Formula, Space group, Functional, Result
MgPd4Zn2Ge, P4/mmm, DFT-r2SCAN, energy above the convex hull 54 meV atom⁻¹; cohesive energy (E_coh) 3.66 eV per atom; total DOS at the Fermi energy 0.36 per eV per atom; Sommerfeld parameter γ from the bare DOS at E_F 6.88 mJ/(mol K²); mass density 9.31 g/cm³
MoCrFe, "Imma, No. 74", DFT-r2SCAN, energy above the convex hull 243 meV atom⁻¹; cohesive energy (E_coh) 4.35 eV per atom; total DOS at the Fermi energy 1.03 per eV per atom; Sommerfeld parameter γ from the bare DOS at E_F 7.26 mJ/(mol K²); mass density 8.87 g/cm³
Hf2VFe3, R-3m, DFT-r2SCAN, energy above the convex hull 10 meV atom⁻¹; cohesive energy (E_coh) 5.43 eV per atom; total DOS at the Fermi energy 0.68 per eV per atom; Sommerfeld parameter γ from the bare DOS at E_F 9.60 mJ/(mol K²); mass density 10.72 g/cm³; formation energy with SOC -0.201 eV per atom
K₃PaZr₂Te₆, "C2/m, No. 12", r²SCAN+rVV10, energy above the convex hull 42 meV atom⁻¹; cohesive energy (E_coh) 4.22 eV per atom; total DOS at the Fermi energy 0.17 per eV per atom; Sommerfeld parameter γ from the bare DOS at E_F 4.8 mJ/(mol K²); mass density 5.52 g/cm³; formation energy with SOC -1.162 eV per atom
Ba₈As₅Se, "I4̄, No. 82", r²SCAN+rVV10, energy above the convex hull 0.0 meV atom⁻¹; cohesive energy (E_coh) 4.07 eV per atom; total DOS at the Fermi energy 0.81 per eV per atom; Sommerfeld parameter γ from the bare DOS at E_F 26.7 mJ/(mol K²); mass density 5.30 g/cm³
Ca₄ZnSn₂, "R3̄m, No. 166", DFT-r2SCAN, energy above the convex hull 48 meV atom⁻¹; cohesive energy (E_coh) 2.97 eV per atom; total DOS at the Fermi energy 0.06 per eV per atom; Sommerfeld parameter γ from the bare DOS at E_F 1.05 mJ/(mol K²); mass density 3.59 g/cm³; formation energy with SOC -0.634 eV per atom
CaMgAu₄, "C2/m, No. 12", DFT-r2SCAN, energy above the convex hull 63 meV atom⁻¹; cohesive energy (E_coh) 3.48 eV per atom; total DOS at the Fermi energy 0.32 per eV per atom; Sommerfeld parameter γ from the bare DOS at E_F 4.50 mJ/(mol K²); mass density 11.97 g/cm³; formation energy with SOC -0.558 eV per atom
SrNiBi₂, "P4/nmm, No. 129", r²SCAN+rVV10, energy above the convex hull 84 meV atom⁻¹; cohesive energy (E_coh) 3.45 eV per atom; total DOS at the Fermi energy 0.63 per eV per atom; Sommerfeld parameter γ from the bare DOS at E_F 5.92 mJ/(mol K²); mass density 8.63 g/cm³; formation energy with SOC -0.447 eV per atom